Pt4Cu2In2B (space group I4/mmm); r2SCAN; energy above hull 58 meV/atom; cohesive energy 4.97 eV/atom; states at Fermi level 0.40 per eV per atom; unenhanced Sommerfeld coefficient 8.37 mJ/(mol K²); density 14.31 g/cm³; formation energy with spin-orbit coupling -0.335 eV/atom